Computed values

When NaYbS2 in R-3m is calculated with r2SCAN, the max. atomic-sphere spin moment ms is 0.76 μB. When CdPdBr5 in C2/c is calculated with r²SCAN+rVV10, the interband contribution to ε2 at 3 eV is 2.4 and the interband contribution to ε2 at 5 eV is 2.0. We ran r2SCAN on Sn₂Ca in R-3m and found that its G-modulus is 28.7 GPa, its Young's modulus E is 69.8 GPa, its Poisson coefficient is 0.22, its ρ_calc is 4.88 g/cm³, its B is 41.0 GPa and its universal anisotropic index is 0.03. When Ge₃AsP₂ in C2/m is calculated with r²SCAN+rVV10, the intralayer electron effective mass is 0.35 mₑ, the density-of-states mass of conduction electrons is 1.0 mₑ, the electron effective density of states (Nc) at 300 K is 2.6e+19 cm⁻³, the energy of the next conduction band above the lowest one is 0.19 eV, the valence-band hole effective mass is 0.42 mₑ and the in-plane mh* is 0.79 mₑ. When a Pd-on-Rh substitution in Rh₆B₂Sn₃Bi₂ in P-62m (1 in 12) is calculated with LDA (remark: doubtful: it includes the strain energy of another functional's geometry), the substitution energy is 0.3 eV. In experiments on ZnCu2SiSe4 (Pmn21), the smallest direct gap is 2.35 eV (wurtz-stannite, 300 K). When ZnCu₂SiSe₄ in Pmn2₁ is calculated with r2SCAN, the calculated direct gap Eg,dir is 0.926 eV. We ran r2SCAN on SnCd₆O₈ in Fm-3m and found that its minimum optical phonon frequency ω_min at the Γ point (imaginary modes negative) is 62.70 cm-1, its mean κ_lat (T = 300 K) is 4.361 W/m·K and its lattice thermal conductivity (κxx + κyy + κzz)/3 at 300 K with one isotope per element is 4.391 W/m·K. When Y2MoO6 in C2/c (at 300 K) is calculated with r2SCAN, the κL,a is 2.8 W/m·K, the lattice thermal conductivity κl in the b direction is 2.5 W/m·K and the lattice thermal conductivity along [001] is 3.5 W/m·K. Experimentally, ThRh3 (Pm-3m) has a formation enthalpy of -321.7 kJ/mol (cubic, 298 K). When ThRh3 in Pm-3m is calculated with BLYP, the formation enthalpy is -0.8 eV atom⁻¹. We ran HSE06 on CuPt₇ in Fm-3m and found that its density of states within about 0.4 eV of the Fermi energy is 0.858 states/eV per atom. When LiCdRuF6 in P-31c is calculated with r2SCAN, the principal EFG component Vzz at the Ru site is 19.2 ×10²¹ V/m², the Ru-site field-gradient asymmetry parameter is 0.00, the absolute value of eQV_zz/h at the ruthenium nucleus is 213 MHz, the highest nuclear quadrupole resonance frequency of ruthenium is 64.0 MHz, the principal EFG component Vzz at the F site is 11.7 ×10²¹ V/m² and the F-site field-gradient asymmetry parameter is 0.44. We ran HSE06 on Co₂CaO₄ in P2/m and found that its calculated smallest direct band-gap energy Eg,dir is 3.99 eV. We ran r²SCAN with HSE06 band edges on Cl on O's site in PbUO4 in Pbcm (site 8e at 0.3 0.09 0.58, in the growth that favours it most) and found that its E_form (EF at midgap) is 1.34 eV. When amorphous Sr51Si49 oxynitride with 40% N is calculated with a learned potential, the volumetric mass density is 3.785 g/cm³, the atomic number density is 66.08 atoms/nm³ and the mean cation co-ordination number is 5.392. When Bi4Sb2Te9 in Cm is calculated with r²SCAN+D3(BJ), the calculated direct gap Eg,dir is 0.544 eV. We ran DD-RSH-CAM on an Al-on-Mg substitution in HgMg₃O₄ in Cmmm (site 2a at 0 0 0) and found that its (+/0) donor level above the valence band is 3.30 eV and its (+/0) donor level below the conduction band is 0.00 eV. When ScZr4N in C2/c is calculated with r2SCAN, the absorption cross section per particle volume (C_abs/V) for a small sphere immersed in water, 400 to 700 nm is 16 μm²/μm³ and the absorption cross section per particle volume (C_abs/V) for a small sphere immersed in water, 700 to 1350 nm is 5.2 μm²/μm³. When Sn₃AuY₃ in C2/m is calculated with r2SCAN, the average QTAIM atomic volume of Y is 17.7 Å^3, the average QTAIM atomic volume of Au is 28.2 Å^3 and the average QTAIM atomic volume of Sn is 32.8 Å^3. When Ag3AuSe2 in R32 is calculated with PBEsol, the minimum optical phonon frequency ω_min at the Γ point (imaginary modes negative) is 55.80 cm-1. When B vacancy in Ba2BN2F in Pnma is calculated with r²SCAN with HSE06 band edges, the (3+/2+) triple donor level above the valence band is 0.13 eV, the (3+/2+) triple donor level below the conduction band is 3.56 eV, the (2+/+) double donor level above the valence band is 1.04 eV, the (2+/+) double donor level below the conduction band is 2.65 eV, the (+/0) donor level above the valence band is 2.37 eV and the (+/0) donor level below the conduction band is 1.32 eV. When ZnAu₆Ge₂ in C2/m is calculated with r2SCAN, the interband contribution to ε2 at 3 eV is 10 and the interband contribution to ε2 at 5 eV is 5.3. When SrPd2Al in P63/mmc is calculated with r2SCAN, the C11 is 122 GPa, the C12 is 55.5 GPa, the C13 is 36.0 GPa, the C33 is 75.3 GPa and the C44 is 20.9 GPa. We ran r2SCAN on ZrTiIn2 in P4/mmm and found that its absorption cross section per particle volume (C_abs/V) for a small sphere immersed in water, 400 to 700 nm is 15 μm²/μm³ and its absorption cross section per particle volume (C_abs/V) for a small sphere immersed in water, 700 to 1350 nm is 6.1 μm²/μm³. When Ru₂FeTa in Fm-3m (elements: metals) is calculated with r2SCAN, the lowest E_f (antisite pair) is 0.62 eV.